| compound | symmetry | system | functional | remark | result |
|---|---|---|---|---|---|
| tetragonal Pd$_{6}$RuCr | P4/mmm | - | MS-B86bl | - | calculated band gap E$_{g}$ 0.00 eV |
| tetragonal Al$_{3}$PtNi$_{2}$ | P4/mmm | - | DFT (r2SCAN) | - | lightness in the CIE L*a*b* color space 69; a* 2; colour coordinate b* -9; CIELAB chroma C* 9 |
| Sr2NF | Fd-3m | interstitial N | r2SCAN with HSE06 band edges | - | number of unpaired electrons (q = +1) 0.00; number of unpaired electrons (q = 0) 1; number of unpaired electrons (q = -1) 0.00; number of unpaired electrons (q = -3) 0.00 |
| orthorhombic InIrGe | Pnma | - | DFT (r2SCAN) | - | optical reflectivity R at 450 nm 46 %; optical reflectivity R at 550 nm 49 %; optical reflectivity R at 633 nm 46 %; optical reflectivity R at 650 nm 47 % |
| tetragonal Ga$_{4}$NPAs$_{2}$ | I$\bar{4}$2m | aluminum-on-gallium substitution ($\mathrm{Al_{Ga}}$), sublattice concentration 1/16 | DFT (PBEsol) | - | energy of substitution -0.62 eV |
| orthorhombic ZnNiRuY$_{2}$ | Imm2 | - | DFT (r2SCAN) | - | lowest q = 0 optical phonon frequency ν$_{opt}$ (minus sign if imaginary) 89.56 cm⁻¹ |
| BeZnSn2As4 | I-4 | - | r2SCAN+rVV10 | - | heat of formation -0.25 eV/atom |
| TiTa6Ru5 | Cmmm | - | DFT (r2SCAN) | - | average QTAIM charge of Ti 0.84 e; average QTAIM charge of Ta 0.93 e; average QTAIM charge of Ru -1.28 e |
| Ag (001)/BaSO$_{4}$ (100) interface | - | - | r2SCAN+rVV10 | - | interfacial distance 1.96 Å |
| Ba2Ag2ZnO2Se2 | Cmce | holes | r2SCAN+SOC | - | maximum PF/τ at 300 K with a Seebeck coefficient of at least 100 μV/K in magnitude 4.7 ×10¹⁰ W/(m K² s) |
| LaPd2Cu | R-3m | - | DFT (r2SCAN) | - | unscreened free-carrier plasma energy ħω_p 4.65 eV; smallest principal value of unscreened ħω_p 3.56 eV; lowest plasmon energy 8.98 eV; plasmonic figure of merit −ε′/ε″ at 633 nm 0.10; opaque-surface solar absorptance α$_{sol}$ 43 %; daylight transmission at 10 nm thickness 30 % |
| monoclinic Li$_{4}$SeO$_{5}$ | C2/c | iron-on-lithium substitution ($\mathrm{Fe_{Li}}$), on the 8f position with (x, y, z) = (0.2, 0.34, 0.15) | r2SCAN with HSE06 band edges | further charges may be stable | number of unpaired electrons (q = +2) 5; number of unpaired electrons (q = +1) 4; number of unpaired electrons (q = -1) 4 |
| orthorhombic Cu$_{5}$Pd$_{6}$Fe | Cmmm | - | DFT (r2SCAN) | - | elastic stiffness constant C$_{44}$ 105 GPa; elastic stiffness constant C$_{55}$ 103 GPa; elastic stiffness constant C$_{66}$ 17.9 GPa |
| SrSc2O4 | Cmcm | (100) surface, ending in SrSc2O4 over SrSc2O4, from the bulk band edges | DFT (r2SCAN) | - | surface ionization potential (IP) 5.39 eV |
| rhombohedral ordered In$_{0.4}$Al$_{0.6}$Sb | R3m | - | DFT (r2SCAN) | without LO-TO splitting | maximum zone-center phonon frequency (no LO-TO splitting) 324 cm⁻¹ |
| tetragonal Au$_{5}$PtLi$_{2}$ | I4/mmm | - | DFT (r2SCAN) | - | EFG V$_{zz}$ (Li) -0.06 ×10²¹ V/m²; absolute value of the nuclear quadrupole coupling constant of lithium 0.061 MHz; maximum lithium nuclear quadrupole resonance (NQR) frequency 0.030 MHz |
| tetragonal Co$_{2}$YLa$_{2}$B$_{2}$N$_{3}$ | I4/mmm | - | DFT (r2SCAN) | - | heat of formation -1.13 eV/atom |
| Ba3CuPu2O9 | C2/m | - | DFT (r2SCAN) | - | hole effective mass m$_{h}$* normal to the (001) plane 3.3 mₑ; b-axis hole effective mass 7.3 mₑ; m*$_{h}$,a 26 mₑ |
| rhombohedral Sn$_{2}$AuSe | R$\bar{3}$m | - | r2SCAN+rVV10 | - | average QTAIM atomic volume of Au 26.0 Å3; average QTAIM atomic volume of Sn 21.1 Å3; average QTAIM atomic volume of Se 27.1 Å3 |
| tetragonal Al$_{2}$CrW | P4mm | - | DFT (r2SCAN) | - | W 5d electron count per atom (filled states) 5.1; barycentre of the filled part of the W 5d band referenced to the Fermi energy -2.48 eV; Cr 3d electron count per atom (filled states) 5.3; barycentre of the filled part of the Cr 3d band referenced to the Fermi energy -1.71 eV; Al 3p electron count per atom (filled states) 2.2; barycentre of the filled part of the Al 3p band referenced to the Fermi energy -3.80 eV |
| VB in contact with diamond (001) | - | - | DFT (r2SCAN) | - | interface energy E$_{int}$ 4.90 J m⁻² |
| cubic Li$_{4}$BH$_{10}$N$_{3}$ | I2$_{1}$3 | - | DFT (r2SCAN) | - | elastic stiffness constant C$_{11}$ 36.2 GPa; elastic stiffness constant C$_{12}$ 17.6 GPa; elastic stiffness constant C$_{44}$ 14.9 GPa |
| monoclinic IrSbSe$_{4}$ | C2/m | at 600 kelvin | r2SCAN+rVV10 | - | intragranular κ$_{lat}$ along the a axis (grain size 100 nm) 2.0 W m⁻¹ K⁻¹; intragrain lattice thermal conductivity along b for a grain size of 100 nm 8.7 W m⁻¹ K⁻¹; lattice thermal conductivity κ$_{L}$ of an individual 100 nm crystallite along the c axis 7.4 W m⁻¹ K⁻¹ |
| orthorhombic Sr$_{3}$GeAs$_{4}$ | Pnma | - | r2SCAN+rVV10 | - | calculated smallest direct gap 0.90 eV |